With r2SCAN+rVV10 with HSE06 band edges, we obtain for Pnma LaScO3(001) on Pm-3m BaSnO3(110) (remark: this method missed its lab check) a valence offset (film less substrate) of 0.46 eV.
With DFT-r2SCAN, we obtain for LaIr3Si7 (R-3c) a nearest neighbours (Ir–Si) of 2.44 Å and a nearest neighbours (La–Ir) of 3.12 Å.
Calculations on rhombohedral La7Mo7O30 (R-3) with r2SCAN+U yield an electrons per atom (filled shells, O 2p) of 4.8 and a band centre from the valence band top (filled shells, O 2p) of -4.08 eV.
Calculations on the (001) surface of ZnIn2Te4 (I-4) (ending in half a plane of In over 2 Te, from the bulk band edges) with r2SCAN+rVV10 yield a surface electron affinity of 3.70 eV.
With DFT-r2SCAN, we obtain for GaAlO2 (R-3m) a mean phonon frequency of 407 cm-1, a Debye temperature of the mean phonon frequency of 782 K, a widest phonon gap of 0 cm-1, a zero point energy of 75.8 meV/atom and an isochoric specific heat at 298 K of 0.553 J/(g K).
With DFT-r2SCAN, we obtain for tetragonal NbNi8 (I4/mmm) a volume of 11.2 Å³/atom.
Calculations on a film of K(111) on CuAl2(110) with r2SCAN+rVV10 yield a work of separation of 0.989 J/m², a shortest distance across of 3.27 Å and a contact potential of -2.26 eV.
With DFT-HSE06, we obtain for the (101) surface of beta-CdP2 (P43212) (ending in CdP over P, from the bulk band edges) a surface ionization energy of 5.51 eV.
With DFT-HSE06, we obtain for CaCe2O4 (Fd-3m) a calculated band gap of 2.21 eV.
With DFT-r2SCAN, we obtain for hexagonal Bi2Ge3O9 (P6_3/m) (temperature: 300 K) a median free path (heat carriers) of 14 nm, a median speed (heat carriers) of 2.0 km/s and a median lifetime (heat carriers) of 6.6 ps.
With DD-r2SCANH, we obtain for BaMg3O4 (Cmmm) a calculated smallest direct gap of 5.103 eV.
With r2SCAN+rVV10, we obtain for orthorhombic CuRbTe3Th (Cmcm) a quadrupole coupling size (Cu) of 1.46 MHz, a highest NQR line (Cu) of 0.754 MHz, a field gradient Vzz (Th) of -3.19 ×10²¹ V/m², a field gradient's asymmetry (Th) of 0.73, a quadrupole coupling size (Th) of 240 MHz and a highest NQR line (Th) of 66.3 MHz.
Calculations on cubic GeInSb (P2_13) (lattice fixed to that of AuGeSb) with DFT-PBEsol yield a lowest optical phonon at the zone centre (negative if imaginary) of -40.65 cm⁻¹.
With r2SCAN+rVV10, we obtain for rhombohedral Ce3Rb4ScSe8 (R-3m) a mean Bader charge (Rb) of 0.79 e, a mean Bader charge (Ce) of 1.81 e, a mean Bader charge (Sc) of 1.85 e and a mean Bader charge (Se) of -1.30 e.
With HSE06 with spin–orbit coupling, we obtain for tetragonal In3Rh (P4_2/mnm) a undoped carriers of each sign (300 K) of 7.3e+20 per cm³, a undoped carriers of each sign (600 K) of 7.6e+20 per cm³ and a undoped carriers of each sign (900 K) of 8.2e+20 per cm³.
Calculations on triclinic Fe2GeO5 (P-1) with r2SCAN+U yield an elastic constant (C45) of -2.7 GPa, an elastic constant (C46) of -4.3 GPa and an elastic constant (C56) of 12.1 GPa.
Calculations on tetragonal ErGa2Sm2 (P4/mbm) with DFT-r2SCAN yield a shear modulus of 39 GPa and a Young's modulus of 98 GPa.
With r2SCAN+U+rVV10, we obtain for monoclinic Cl6CrInSc (C2) a mean spins with what they induce (Cr) of 4 μB.
With r2SCAN+rVV10 with HSE06 band edges, we obtain for a TiW(111) [bcc (111)]/Si(111) Schottky contact (remark: this method failed a lab check: a barrier's change between two metals on one substrate) an electron barrier of 0.428 eV and a hole barrier of 0.687 eV. Experimentally, TiW on Si has a Schottky barrier for electrons of 0.68 eV ((100) face, n-type Si; contact is Ti-W alloy, forward current vs temperature) and a Schottky barrier for holes of 0.54 eV ((100) face, p-type Si; contact is Ti-W alloy, forward current vs temperature).
Calculations on tetragonal IrTa2Ti2 (I4/mmm) with DFT-r2SCAN yield a shear modulus of 53.7 GPa, a Young's modulus of 147 GPa, a Poisson ratio of 0.37, a density of 13.2 g/cm³, a hydrostatic bulk modulus of 193 GPa and a universal anisotropy index of 3.5.
With r2SCAN+rVV10 with HSE06 band edges, we obtain for F-43m AlP(110) on R-3m RbYS2(0001) a valence offset (film less substrate) of -1.65 eV and a conduction offset (film less substrate) of -2.61 eV.
With SevenNet-0 (machine-learned potential), we obtain for tetragonal Al2Mo5Rh (P-4m2) an energy of formation of -0.32 eV/atom.
With r2SCAN+rVV10, we obtain for P42/mnm MgF2(100) on Fm-3m SnTe(100) a work of separation of 0.317 J/m², a shortest distance across of 2.79 Å and an interface dipole of 0.218 eV.
Calculations on tetragonal Cu3GaSn4Sr2 (P-4m2) with DFT-r2SCAN yield an absorption of a small sphere in water (400 to 700 nm) of 15 μm²/μm³ and an absorption of a small sphere in water (700 to 1350 nm) of 7.5 μm²/μm³.
With DFT-r2SCAN, we obtain for tetragonal Ni2SbSnTi2 (I-42d) a states at Fermi level with spin-orbit coupling of 0.59 per eV per atom.
With DFT-r2SCAN, we obtain for the (101) face of orthorhombic Ga2NTa4 (Pbam) a work function of 3.85 eV.
With Boltzmann equation in the hybrid HSE06, we obtain for CuHg2InSe4 (I-4) (temperature: 300) a mean width of the phonons, as a share of their frequency, in HSE06 at 300 K of 4.6 % and a share of the lattice thermal conductivity that is tunnelling between modes in HSE06 at 300 K of 6.82 %.
With r2SCAN+rVV10, we obtain for trigonal Cl8CuGa2K (P-3) an energy above hull of 28 meV/atom, a cohesive energy of 3.25 eV/atom and a density of 2.99 g/cm³.
Calculations on Rb3Zr2P5S18 (Cc) with DFT-HSE06 yield a calculated band gap of 2.90 eV.
Calculations on rhombohedral S8Sn3Te (R-3m) with r2SCAN+rVV10 yield an energy of formation of -0.36 eV/atom.
Calculations on a vacant As site (VAs) in orthorhombic As4Fe (C222_1) (Wyckoff site 8c, atomic coordinates 0.22, 0.48, 0.7) with r2SCAN with HSE06 band edges yield a unpaired electrons (charge -1) of 0.00 and a unpaired electrons (charge -2) of 1.
With r2SCAN+rVV10 with HSE06 band edges, we obtain for Na(110) in contact with tetragonal zirconia-structured HfO2(001) an electron barrier of 1.01 eV.